First-principles data

* HfO2-Ta2O5-SiO2-La2O3 glass (molar ratio 65.9:11.8:16.5:5.9): r²SCAN (remark: a learned potential made the glass) static relative permittivity εr 16.230
* Ga2O3-ZnO glass (molar ratio 42.9:57.1): r²SCAN (remark: a learned potential made the glass) static relative permittivity εr 11.734